First-principles data

LDA gives NbCu3 (No. 139) a shear sound speed (polycrystalline) of 2.471 km s⁻¹ and a Debye temperature ΘD from the average sound velocity of 357.0 K. r2SCAN+U predicts that Fe3GaRh2O9 (No. 167) has a magnetisation μ₀M with spins free to rotate of 0.00 T and a net moment per magnetic atom from an unconstrained noncollinear calculation of 0.00 μ_B. r2SCAN+U gives InTiF6 (No. 2) (remark: the magnetic order is undecided) a magnetization M of 0.1 Bohr magnetons per atom. r²SCAN gives ScSn (No. 63) a mass density of 5.72 g/cm^3, an energy relative to the most stable decomposition products of 35 meV per atom, a cohesive energy Ec of 4.30 eV/atom and a total density of states (TDOS) at EF of 0.57 per eV per atom. r²SCAN predicts that a neutral missing bromine atom (VBr) in a sheet of LuH2Br (32-atom supercell, referenced to the pure elements) has a defect formation energy of 3.8 eV. r²SCAN gives Zr2PtGe2 (C2/m) a DOS at the Fermi level (SOC included) of 0.34 per eV per atom. r²SCAN gives MgBeCd4S6 (No. 8) a directional harmonic mean hole mass ⟨1/mh*⟩⁻¹ of 0.549 m_0. HSE06 + SOC gives LaPdP (No. 194) an intrinsic Saa(300 K) of -7 μV K⁻¹, an intrinsic Saa(900 K) of -1 μV K⁻¹, an undoped c-axis Seebeck coefficient at 300 K of -4 μV K⁻¹, an undoped c-axis Seebeck coefficient at 600 K of -19 μV K⁻¹ and an undoped c-axis Seebeck coefficient at 900 K of -48 μV K⁻¹.